{"formula": "PICl6", "sg": "P-421m", "xc": "HSE06+D3", "calculated Eg [eV]": 3.38}
{"formula": "TaRu₂", "sg": "P6₃/mmc, #194", "xc": "GGA-PBEsol", "lowest Γ-point phonon frequency excluding acoustic modes (imaginary reported as negative) [1/cm]": -44.91}